TiTaCu2 in No. 47 | PET-OMAD-S (machine-learned potential) | volume of the unit cell: 56.25 Å³ | number of atoms in the cell: 4
HfNbCN in No. 156 | DFT (r2SCAN) | volume of the unit cell: 45.64 Å³ | number of formula units Z: 1
Al3Cu in No. 221 | DFT (PBE) | volume of the unit cell (4 atoms): 60.72 Å³
ScCuGa in No. 187 | DFT (r2SCAN) | volume of the unit cell (Z = 1): 49.23 Å³ | volume per atom: 16.41 Å³